Computed values

Crystal  Space group  System  Functional  Density of states within about 0.4 eV of the Fermi energy [states/eV per atom]
VMoB$_3$  C2/m  superlattice with 2/2 periodicity  DFT-PBEsol  0.389
Ag$_2$HgSnSe$_2$Te$_2$  Fmm2  bismuth replacing tin, 1/4 substitution  r2SCAN+SOC  0.264
BaAs  P$\bar{1}$  -  vdW-DF-cx  0.182
NaCd$_4$As$_3$  R$\bar{3}$m  indium replacing cadmium (4-fold site), 1/16 substitution  DFT-HSE06  0.095
ZrNiCuAl  P$\bar{3}$m1  -  DFT-HSE06  0.398
W$_2$TiMoSi$_4$  Pmm2  neutral titanium monovacancy (next to 6 Si, 2 Ti and 4 W), 32-atom supercell  DFT-PBEsol  0.492
TaAlSi  Pmn2$_1$  superlattice with 2/2 periodicity  TM  0.336
CeIrSi  I4$_1$md  -  TM  1.988
Y2CuGeBi  P63/mmc  -  DFT-r2SCAN  0.226
Y$_8$GaGe$_3$Te$_4$  R$\bar{3}$m  neutral yttrium monovacancy (next to 3 Ge and 3 Te), 32-atom supercell  r2SCAN+SOC  0.523
ZrRuSb  F$\bar{4}$3m  silicon replacing antimony, 1/8 substitution  DFT-HSE06  0.957
Si$_5$C$_3$Sn$_2$  Imm2  -  AM05  0.262